- MnNi3Ga (space group C2/c): r2SCAN+DMFT at 600 K with a fixed double counting visible light transmittance of a 10 nm metal film (DMFT) 24 %, paramagnetic gap from the DMFT optics calculation 0.0 eV, ratio of DMFT to DFT optical spectral weight up to 0.5 eV 103 %, DMFT absorption coefficient at 5000 nm 30.1 per μm, 5000 nm optical reflectivity within DMFT 85 %, share of incident solar energy absorbed by a flat surface in DMFT 37 %